Simulation summary

MACE-MPA-0 (machine-learned potential) gives TiZn2Si in P4/mmm (-1% biaxial strain in the (001) plane) a lowest zone-center optical phonon frequency (negative if imaginary) of 137.1 cm⁻¹.

Boltzmann equation in the hybrid HSE06 gives BaGe$_4$O$_9$ (barium tetragermanate) in P321 (temperature: 300) an average fractional linewidth Γ/ω at T = 300 K from the HSE06 phonon BTE of 1.39 % and a wave-like tunneling fraction of κ$_L$ at 300 K from the Boltzmann transport equation with HSE06 of 15.71 %.

r²SCAN shifted to the HSE06 gap gives K$_2$RuO$_4$ (potassium ruthenate) in Pnma a computed onset energy in excess of the band gap E$_g$ of 0.03 eV, an E$_{onset}$ (direct absorption, α = 10/μm) of 2.82 eV, an absorption coefficient at 589 nm from direct transitions of 0.00 per μm and an ideal solar cell efficiency for a 0.5 μm thick absorber with direct absorption only of 6.4 %.

r²SCAN+rVV10 predicts that PbCdGe$_2$Cl$_8$ in P$\bar{1}$ has an n-type DOS effective mass of 1.3 m_e, a CB effective density of states at 300 K of 3.9e+19 cm^-3, a CB1–CB2 separation of 0.62 eV, a hole mass of 1.9 m_e, a m$_{dh}$* of 3.3 m_e and a 300 K effective density of valence-band states N$_V$ of 1.5e+20 cm^-3.